{"compound": "Al₃InP₂As₂", "space_group": "Fmm2", "method": "GFN1-xTB (tight binding)", "cell volume [Å³]": 720.8, "number of formula units Z": 4}
{"compound": "Fe2BeP", "space_group": "Fm-3m", "method": "r²SCAN", "conventional cell volume (16 atoms) [Å³]": 144.2}